Simulation summary

- tetragonal CaPdF4 (#140): r2SCAN+rVV10 net moment per formula unit 0.00 μB